* Ca₃Bi₂O (021) [Cmcm, #63], terminated by Bi over Ca: r2SCAN+rVV10 outer atoms move out from slab middle (Bi) -0.03 Å
* Y₈AuIn₃ [P6₃mc, #186]: r2SCAN volume 28.1 Å³/atom
* Au4Te2SeS [Cm]: vdW-DF3-opt1 (remark: doubtful: it includes the strain energy of another functional's geometry) energy of mixing from Au2TeS and Au2TeSe in the Cmc21 structure 3.727 meV/atom
* Sc₃Pt₂Ga₄ [C2/m, #12]: r2SCAN elastic constant (C11) 215 GPa, elastic constant (C12) 73.0 GPa, elastic constant (C13) 72.1 GPa, elastic constant (C22) 225 GPa, elastic constant (C23) 104 GPa, elastic constant (C33) 182 GPa
* CsPdO₆Br [P312, #149]: PBEsol lowest optical phonon at the zone centre (negative if imaginary) 53.46 cm⁻¹, mean electronic relative permittivity 5.070, long-wavelength refractive index (mean over directions) 2.252
* film of BaZrO₃ (110) [Pm3̄m] on Ga₇Te₁₀ (011̄2) [R32]: r2SCAN+rVV10 work of separation 0.715 J/m², shortest distance across 1.87 Å, interface dipole -1.49 eV
* Pt8Ga [I4/mmm]: r2SCAN formation energy -0.20 eV/atom
* Rb₅PtAs₂ [P6₃/mmc, #194]: r2SCAN+rVV10 states at the Fermi level per eV per atom of its element (Pt 5d) 0.56, states at the Fermi level per eV per atom of its element (As 4s) 0.003, states at the Fermi level per eV per atom of its element (As 4p) 0.61
* Ba4Mn3O10 [Cmce]: r2SCAN+U shear modulus 56.6 GPa, Young's modulus 145 GPa, Poisson ratio 0.28, density 6.08 g/cm³, hydrostatic bulk modulus 110 GPa, universal anisotropy index 0.08
* BaGeTe₂ [C2/c, #15]: r2SCAN+rVV10 elastic constant (C11) 31.6 GPa, elastic constant (C12) 28.3 GPa, elastic constant (C13) 6.5 GPa, elastic constant (C22) 38.4 GPa, elastic constant (C23) 7.5 GPa, elastic constant (C33) 84.8 GPa
* ordered Mg₀.₅Cd₀.₅Sb [P2₁2₁2₁, #19]: r2SCAN+rVV10 density 5.53 g/cm³, energy above competing phases 25 meV/atom, cohesive energy 2.41 eV/atom
* rock-salt strontium telluride [Fm3̄m, #225], Fe replacing Sr: r2SCAN+rVV10 with HSE06 band edges unpaired electrons (charge +1) 5, unpaired electrons (charge 0) 4, unpaired electrons (charge -1) 3
* BaCu4O4 [P4/nbm]: r2SCAN formation energy -1.11 eV/atom
* W₂TiMoSe₈ [Pmm2, #25], shear strain of +0.75% between the [010] and [100] directions: GFN1-xTB (tight binding) (remark: doubtful: it relaxed to a cell whose proportions differ from the given one's by over 8%) density of states within about 0.4 eV of the Fermi level 0.429 states/eV per atom, energy relative to the unstrained cell 0.022 meV/atom, shear stress 0.053 GPa
* zinc tungstate (ZnWO₄) [P2₁/c, #14], n-type carriers: HSE06 + SOC Seebeck coefficient at 600 K (doping 1e+18 per cm³) -592 μV/K, Seebeck coefficient at 600 K (doping 1e+19 per cm³) -394 μV/K, Seebeck coefficient at 600 K (doping 1e+20 per cm³) -203 μV/K, Seebeck coefficient at 600 K (doping 1e+21 per cm³) -46 μV/K
* IGZO (InGaZnO₄) [P2/m, #10], Li replacing Zn complexed with Mg replacing Zn, ordered alloy: HSE06 binding energy (positive if they attract) (Fermi level at the valence band's top) 0.11 eV, binding energy (positive if they attract) (Fermi level at mid-gap) 0.03 eV, binding energy (positive if they attract) (Fermi level at the conduction band's bottom) 0.03 eV, binding energy (positive if they attract) (between neutral defects) 0.02 eV
* BaPdSn₂Ge [I4mm, #107]: r2SCAN resistivity times mean free path along worst axis 26.8 ×10⁻¹⁶ Ω m²
* NaLi₂VBr₆ [R3, #146]: HSE06 calculated least direct gap 2.64 eV
* PdCd2In [P63/mmc]: r2SCAN volume 20.2 Å³/atom
* TaMo7 [P4/mmm], -1.6% uniaxial strain along [110]: EAM (force field) energy relative to the unstrained cell 4.263 meV/atom, uniaxial stress, positive in tension -5.374 GPa
* Ba2GeN2 [Cmce]: r2SCAN mean Bader charge (Ba) 1.38 e, mean Bader charge (Ge) 0.61 e, mean Bader charge (N) -1.69 e
* Au₂Am(SO₄)₄ [C2/m, #12]: r2SCAN sizes of spin moments (with spin-orbit coupling, Am) 5.41 μB, net spin moment (with spin-orbit coupling) 6.83 μB per formula unit
* InAsS₄ [I4̄, #82]: r2SCAN+rVV10 shifted to the HSE06 gap refractive index at 589 nm (across c) 2.54, refractive index at 589 nm (along c) 2.49
* chromium aluminum carbide (Cr₂AlC) [R3m, #160]: r2SCAN elastic constant (C11) 347 GPa, elastic constant (C12) 68.5 GPa, elastic constant (C13) 84.8 GPa, elastic constant (C33) 349 GPa, elastic constant (C44) 123 GPa, elastic constant (C14) -9.0 GPa
* Li₂MgSiTe₄ [I4̄2m, #121]: HSE06 formation energy -0.74 eV/atom
* pyrite-type CdSe₂ [Pa3̄, #205]: r2SCAN and r2SCAN+rVV10 electronic permittivity 8.88, ionic permittivity 6.60, refractive index 2.98, birefringence 0.000, reflectance below the gap 0.248, electronic polarisability 12.6 Å³ per formula unit
* C10H9Cl2N3Zn [P-1]: r2SCAN+rVV10 electrons per atom (filled shells, H 1s) 0.7, band centre from the valence band top (filled shells, H 1s) -6.29 eV, electrons per atom (filled shells, Cl 3p) 5.7, band centre from the valence band top (filled shells, Cl 3p) -1.70 eV
* C6H18AlCl3N2 [Pnma]: r2SCAN+D4 (remark: doubtful) hole mass (harmonic mean over directions) 3.103 m_e
* ordered Mg₀.₈₇₅Cd₀.₁₂₅O [R3̄m, #166], same cell size and shape as Mg₇ZnO₈: r2SCAN mean distance to the nearest neighbour 2.088 Å, mean distance from the Cd site to its 6 nearest neighbours 2.291 Å
* Cs₄CmO₅ [I4, #79]: r2SCAN formation energy -1.74 eV/atom
* orthorhombic barium disilicide [Pnma, #62], -1.5% equibiaxial strain in (010): PET-OMAD-S+D3(BJ) (machine-learned potential) energy relative to the unstrained cell 2.894 meV/atom, mean in-plane stress, positive in tension -1.194 GPa
* YNiAl [Pnma, #62]: r2SCAN nearest neighbours (Ni–Al) 2.47 Å, nearest neighbours (Y–Ni) 2.77 Å